Computed values

Calculations on LuMn4O8Sc (C2/m, No. 12) with r2SCAN meta-GGA (remark: not the ground state) yield a net moment of 18.00 μB/formula unit. With r2SCAN meta-GGA, we obtain for HfNbSi (I4/mmm, No. 139) a net moment of 0.00 μB/formula unit. With r2SCAN meta-GGA, we obtain for AlAsO4 (Cmcm, No. 63) a net moment of 0.00 μB/formula unit. With r²SCAN+U+rVV10, we obtain for Mo3SeCl7 (Cm) a net moment of 0.00 μB/formula unit. Calculations on Br4NbORb (C2, No. 5) with r²SCAN+rVV10 yield a net moment of 0.00 μB/formula unit. With r2SCAN meta-GGA, we obtain for Ag2GeRaSe4 (I-42m, No. 121) a net moment of 0.00 μB/formula unit. With r2SCAN meta-GGA, we obtain for AsInMg3Se4Zn (R3m, No. 160) a net moment of 0.00 μB/formula unit. Calculations on O9P3Pd (P-1, No. 2) with r2SCAN meta-GGA yield a net moment of 1.00 μB/formula unit. With r²SCAN+rVV10, we obtain for MoSe2 (P-6m2, No. 187) a net moment of 0.00 μB/formula unit. Calculations on Al4Cr4ErGa4 (I4/mmm, No. 139) with r2SCAN meta-GGA (remark: 4f moments left out) yield a net moment of 0.00 μB/formula unit. Calculations on Bi5Sn3Te24Y8 (Cm, No. 8) with r²SCAN+rVV10 yield a net moment of 0.00 μB/formula unit. With r²SCAN+U, we obtain for CoO (Pbca, No. 61) a net moment of 0.00 μB/formula unit.